First-principles data

* La2NiAlO6 [P4/mmm]: DFT (PBE) total spin moment 0.20 μB/formula unit
* Sr3CdFe2O6 [#12]: r2SCAN meta-GGA (remark: another spin order may be lower) total spin moment 7.56 μB/formula unit
* BaSnO3 [R-3]: r2SCAN meta-GGA total spin moment 0.00 μB/formula unit
* NiGaSi [#216]: r2SCAN meta-GGA total spin moment 0.00 μB/formula unit
* Ca2BiF2 [#139]: r2SCAN meta-GGA total spin moment 0.00 μB/formula unit
* CsY2CuSe4 [#63]: r2SCAN meta-GGA total spin moment 0.00 μB/formula unit
* MgCoSnO4 [#74]: r²SCAN+U total spin moment 0.00 μB/formula unit
* FeAl3O6 [#8]: r2SCAN meta-GGA total spin moment 0.00 μB/formula unit